B33 HfNi (space group Cmcm)
functional: r²SCAN+rVV10
density of states N(E) averaged over approximately E_F ± 0.2 eV: 0.575 states/eV per atom
average electron speed at the Fermi level: 3.586 10⁵ m/s

Au1 Cu5 (space group No. 189)
functional: SCAN
density of states N(E) averaged over approximately E_F ± 0.2 eV: 0.312 states/eV per atom

Ge1 La2 Ni3 (space group No. 187), +1% biaxial strain in the (0001) plane
functional: MS0
density of states N(E) averaged over approximately E_F ± 0.2 eV: 0.649 states/eV per atom
E(ε) − E(0): 2.231 meV/atom
half-trace of the in-plane stress tensor (compression negative): 1.690 GPa

C2 Nb1 Ta2 W1 (space group No. 156)
functional: r2SCAN
density of states N(E) averaged over approximately E_F ± 0.2 eV: 0.310 states/eV per atom

Ag1 Mo1 Ta1 W1 (space group No. 35)
functional: r²SCAN+SOC
density of states N(E) averaged over approximately E_F ± 0.2 eV: 0.727 states/eV per atom
average electron speed at the Fermi level: 4.490 10⁵ m/s

Ga1 Si1 Ti1 (space group No. 63), at 6 GPa
functional: PBEsol
density of states N(E) averaged over approximately E_F ± 0.2 eV: 0.488 states/eV per atom

Nb2 Pd1 Se6 (space group No. 12), -0.75% biaxial strain in the (100) plane
functional: rev-vdW-DF2
density of states N(E) averaged over approximately E_F ± 0.2 eV: 0.535 states/eV per atom
E(ε) − E(0): 0.600 meV/atom
half-trace of the in-plane stress tensor (compression negative): -0.537 GPa

Cd1 I4 Ta1 (space group No. 12)
functional: rVV10
density of states N(E) averaged over approximately E_F ± 0.2 eV: 0.592 states/eV per atom
VRH shear modulus G: 9.09 GPa
Young's modulus (Voigt–Reuss–Hill average): 22.75 GPa
Hill-averaged Poisson ratio: 0.251

Al1 Ca1 F6 (space group No. 225)
functional: mBEEF
density of states N(E) averaged over approximately E_F ± 0.2 eV: 1.482 states/eV per atom

Ba2Pt2Au2BiAsSb2 (space group Pm)
functional: LDA
density of states N(E) averaged over approximately E_F ± 0.2 eV: 0.341 states/eV per atom

Pd2 Pr1 Si2 (space group No. 139), (100) face, 4.1 Å film
functional: PBEsol+SOC
remark: not the ground state
density of states N(E) averaged over approximately E_F ± 0.2 eV: 2.103 states/eV per atom
maximum local spin moment: 2.061 μ_B
max. abs. orbital moment on a single atom: 1.684 μ_B

Al1 Ba2 O4 (space group No. 139)
functional: r²SCAN+SOC
density of states N(E) averaged over approximately E_F ± 0.2 eV: 1.023 states/eV per atom

Mo3 N4 Ti1 (space group No. 187)
functional: LDA
density of states N(E) averaged over approximately E_F ± 0.2 eV: 0.450 states/eV per atom

D022 VNi3
functional: WC
remark: doubtful: the average over energy may be far from the value at the Fermi level itself, and can even change the other way
density of states N(E) averaged over approximately E_F ± 0.2 eV: 0.671 states/eV per atom

MnRh2Ga (space group Fm-3m)
functional: optB86b-vdW
density of states N(E) averaged over approximately E_F ± 0.2 eV: 0.670 states/eV per atom
average electron speed at the Fermi level: 2.164 10⁵ m/s
spin polarisation in the vicinity of the Fermi level: 84.96 %
maximum local spin moment: 3.386 μ_B

Au1 C2 Ge1 Mo4 (space group No. 187)
functional: r2SCAN
density of states N(E) averaged over approximately E_F ± 0.2 eV: 0.532 states/eV per atom
VRH shear modulus G: 76.08 GPa
Young's modulus (Voigt–Reuss–Hill average): 205.2 GPa
elastic stiffness constant C11: 328.5 GPa
elastic stiffness constant C12: 141.9 GPa
elastic stiffness constant C13: 194.1 GPa

Ag1 Au1 Bi1 Se3 (space group No. 11), (010) face, 6.1 Å film
functional: r2SCAN
density of states N(E) averaged over approximately E_F ± 0.2 eV: 0.177 states/eV per atom

C2 Ga1 P1 Ti4 (space group No. 187)
functional: BLYP
density of states N(E) averaged over approximately E_F ± 0.2 eV: 0.544 states/eV per atom

Au1 Co1 Rh1 (space group No. 129)
functional: LDA (VWN)
density of states N(E) averaged over approximately E_F ± 0.2 eV: 1.351 states/eV per atom
spin polarisation in the vicinity of the Fermi level: -18.86 %
maximum local spin moment: 1.637 μ_B

AuCu3-type YPt3
functional: WC
density of states N(E) averaged over approximately E_F ± 0.2 eV: 0.745 states/eV per atom
average electron speed at the Fermi level: 3.962 10⁵ m/s

Nb2 Pt1 V1 (space group No. 131)
functional: PBEsol+SOC
density of states N(E) averaged over approximately E_F ± 0.2 eV: 1.320 states/eV per atom
maximum local spin moment: 0.323 μ_B
max. abs. orbital moment on a single atom: 0.029 μ_B

Ga1 Sb1 Ti1 (space group No. 129)
functional: r2SCAN
density of states N(E) averaged over approximately E_F ± 0.2 eV: 0.802 states/eV per atom
free-carrier plasma energy averaged over all directions: 4.358 eV
ħω_p,ab: 4.696 eV
Drude plasma energy ħω_p along the c axis: 3.585 eV
orientationally averaged ρλ figure of merit: 11.06 10⁻¹⁶ Ω m²
resistivity–mean free path product in the basal plane: 9.944 10⁻¹⁶ Ω m²

1T-VSe2 (space group No. 164), +1.5% shear strain between [1-100] and [11-20]
functional: LDA
density of states N(E) averaged over approximately E_F ± 0.2 eV: 0.737 states/eV per atom
average electron speed at the Fermi level: 3.262 10⁵ m/s
spin polarisation in the vicinity of the Fermi level: 0.89 %
maximum local spin moment: 0.155 μ_B

C1 Hf1 Ti2 (space group No. 194)
functional: HSE06
density of states N(E) averaged over approximately E_F ± 0.2 eV: 0.423 states/eV per atom
VRH shear modulus G: 81.84 GPa
Young's modulus (Voigt–Reuss–Hill average): 206.5 GPa
elastic stiffness constant C11: 291.3 GPa
elastic stiffness constant C12: 110.4 GPa
elastic stiffness constant C13: 65.25 GPa

Hf1 Pd4 Zr1 (space group No. 216)
functional: PBEsol
density of states N(E) averaged over approximately E_F ± 0.2 eV: 0.931 states/eV per atom

WTaAs3 (space group C2/m), (100) surface, 22.1 Å film
functional: HSE06
density of states N(E) averaged over approximately E_F ± 0.2 eV: 0.326 states/eV per atom

Ta2NbWCu2 (space group Cmmm), on the lattice of Ta2NbWRu2
functional: optPBE-vdW
density of states N(E) averaged over approximately E_F ± 0.2 eV: 0.617 states/eV per atom

Fe1 Zr3 (space group No. 63), (100) face, 8.1 Å film
functional: HSE06
density of states N(E) averaged over approximately E_F ± 0.2 eV: 0.685 states/eV per atom
spin polarisation in the vicinity of the Fermi level: -9.44 %
maximum local spin moment: 2.806 μ_B

Zn3As2 (space group R-3c)
functional: LAK
density of states N(E) averaged over approximately E_F ± 0.2 eV: 0.023 states/eV per atom

VMoSi (space group Ima2), on the lattice of TiMoSi
functional: LDA (VWN)
density of states N(E) averaged over approximately E_F ± 0.2 eV: 1.066 states/eV per atom

Ga1 Hf4 In1 (space group No. 65), +1.2% uniaxial strain along [010]
functional: PBEsol
density of states N(E) averaged over approximately E_F ± 0.2 eV: 0.424 states/eV per atom
E(ε) − E(0): 0.384 meV/atom
uniaxial stress (tension positive): 0.419 GPa

Ag4 Cu3 (space group No. 107), (100) face, 4.2 Å film
functional: HISS
density of states N(E) averaged over approximately E_F ± 0.2 eV: 0.239 states/eV per atom